* Ca3 Y1 [P4/nmm, no. 129]: r2SCAN meta-GGA lattice constant a 3.884 Å, lattice constant c 21.44 Å, density 2.147 g/cm³, mean distance to the nearest neighbour 3.754 Å, shortest distance from Y to another atom 3.487 Å
* Ba1 Cd2 F6 [P-31m, no. 162]: r2SCAN meta-GGA distance to the next valence band 0.02 eV